{"compound": "Th3NpN6", "space_group": "R-3", "method": "r2SCAN", "electron DOS mass mde [m_e]": 7.4, "conduction-band effective DOS at room temperature [cm^-3]": 5e+20, "spacing of the two lowest conduction bands in the spin channel of the CBM [eV]": 0.00, "energy separation to the opposite-spin conduction band minimum [eV]": 0.03, "valence band DOS mass [m_e]": 20, "effective valence band density of states (300 K) [cm^-3]": 2.3e+21}